{"formula": "Ba4PdP", "sg": "P2/m", "xc": "r²SCAN+SOC", "cell volume (6 atoms) [Å³]": 295.7}
{"formula": "NbIr", "sg": "Pmma", "xc": "PBE", "volume of the conventional unit cell [Å³]": 64.74, "number of formula units Z": 2}
{"formula": "A15 V3Ge", "sg": "Pm-3n", "xc": "PET-OMATPES (a learned potential that was trained on r²SCAN), at its own relaxed structure and not DFT's", "cell volume (Z = 2) [Å³]": 106.4}
{"formula": "CrCo", "sg": "P-6m2", "xc": "MEAM (force field)", "volume of the conventional unit cell [Å³]": 22.56, "number of atoms in the cell": 2, "volume per atom [Å³]": 11.28}
{"formula": "C2H3N3O5SZn2", "sg": "Pnma", "xc": "r²SCAN+rVV10", "unit-cell volume (Z = 4) [Å³]": 673.9}
{"formula": "chalcopyrite CdSiAs2", "sg": "I-42d", "xc": "HSE06", "unit cell volume (16 atoms) [Å³]": 383.5}
{"formula": "NiSi4P3", "sg": "Pmm2", "xc": "r2SCAN", "cell volume V (8 atoms) [Å³]": 143.3}
{"formula": "NaCaLaBr6", "sg": "P3", "xc": "r2SCAN", "cell volume V [Å³]": 254.7, "number of atoms in the cell": 9, "volume per atom [Å³]": 28.29}
{"formula": "Mg2STe", "sg": "P3m1", "xc": "r2SCAN", "unit cell volume [Å³]": 334.5, "number of formula units Z": 3, "volume per atom [Å³]": 27.87}
{"formula": "HfZr3", "sg": "P6_3/mmc", "xc": "r2SCAN", "unit-cell volume (8 atoms) [Å³]": 185.4, "volume per atom [Å³]": 23.18}
{"formula": "Ti2N2BrI", "sg": "Pmm2", "xc": "rev-vdW-DF2", "unit cell volume [Å³]": 117.5, "number of atoms in the cell": 6}
{"formula": "L21 Fe2TiSi", "xc": "r2SCAN", "conventional cell volume [Å³]": 179.8, "number of formula units Z": 4}